Calculated properties

Ag4O5W (I-4) by HSE06 -> magnetic moment per formula unit 0.00 μB
Mg6MnVS8 (Fm-3m) by PBE -> magnetic moment per formula unit 0.00 μB
normal spinel zinc ferrite by r²SCAN+rVV10 (remark: in its own antiferromagnetic order) -> magnetic moment per formula unit 0.00 μB
CsGeNi3Sn4 (P6/mmm) by r²SCAN -> magnetic moment per formula unit 0.00 μB
Ir3RhS6 (R3) by r²SCAN -> magnetic moment per formula unit 0.00 μB
CHfRh3 (Pm-3m) by r²SCAN -> magnetic moment per formula unit 0.34 μB
Sr16Ge15NbO48 (Fm-3m) by r²SCANh -> magnetic moment per formula unit 0.00 μB
Y-cesium tin iodide by HSE06+D3 -> magnetic moment per formula unit 0.00 μB